First-principles data

r2SCAN predicts that Hf4GaSb [P4/mcc] has an energy above hull (E$_{hull}$) of 73 meV per atom, an atomization energy per atom of 5.61 eV atom⁻¹, a total DOS at the Fermi energy of 0.39 per eV per atom, a Sommerfeld constant without mass enhancement of 5.52 mJ/(mol K²), a density of 12.08 g/cc and a ΔE$_{f}$ with SOC of -0.471 eV atom⁻¹.